DFT results

When Ba2Mg4InSn3 (P-4m2) is calculated with r²SCAN (remark: metallic, and in good metals electrons carry most of the heat), the longitudinal elastic wave velocity (v_l) is 3.76 km s⁻¹, the transverse sound velocity is 2.05 km s⁻¹, the average sound speed v_avg is 2.28 km s⁻¹, the θ_Debye is 221 K and the theoretical minimum κ_L is 0.46 W/(m·K).